Task: estimate the r2SCAN meta-GGA result for V5RuSi2 (space group P-4m2).
Answer: Fermi velocity vF (rms) 0.30 ×10⁶ m/s, Allen–Dynes logarithmically averaged phonon energy 30 meV, α²F(ω)/ω-weighted RMS phonon energy 32 meV, product λ⟨ω²⟩ of electron-phonon coupling strength and mean-square phonon energy 430 meV², median phonon energy weighted by α²F(ω)/ω 32 meV and phonon cutoff energy 51 meV

Task: estimate the r2SCAN meta-GGA result for Hf2ZrN2 (space group R-3m).
Answer: Fermi velocity vF (rms) 0.50 ×10⁶ m/s, Allen–Dynes logarithmically averaged phonon energy 26 meV, α²F(ω)/ω-weighted RMS phonon energy 38 meV, product λ⟨ω²⟩ of electron-phonon coupling strength and mean-square phonon energy 490 meV², median phonon energy weighted by α²F(ω)/ω 22 meV and phonon cutoff energy 65 meV